Within r2SCAN+rVV10 shifted to the HSE06 gap, La12 S28 Sn5 in P1 is found to have a long-wavelength index of refraction of 2.56, an ε_inf of 6.56, a refractive index at 589 nm of 2.74, an optical anisotropy Δn in the long-wavelength limit of 0.016, a birefringence (λ = 589 nm) of 0.024 and a direct-transition absorption onset at α = 1 × 10⁴ cm⁻¹ of 2.53 eV.

Al1 Ga1 Ir1 Ni1 in F-43m was studied in DFT-r2SCAN, where its density of electronic states g(E) within roughly 0.2 eV on either side of the Fermi level equals 0.505 states/eV per atom and its avg. Fermi velocity vF equals 5.765 10⁵ m/s.